compound; symmetry; functional; bulk modulus by the RPA [GPa]
Bi₂ZnZr₆; P6̄2m, hexagonal; the RPA on the bulk modulus (on r2SCAN's orbitals); 110.5
TaNbO4; I41md; the RPA on the bulk modulus (on r2SCAN's orbitals); 279
ScNi2Si3; I4/mmm; the RPA on the bulk modulus (on r2SCAN's orbitals); 143.8
TiAlLiO₄; P4₃22, tetragonal; the RPA on the bulk modulus (on r2SCAN's orbitals); 151
ZnHf₃C₂; P6₃/mmc, hexagonal; the RPA on the bulk modulus (on r2SCAN's orbitals); 153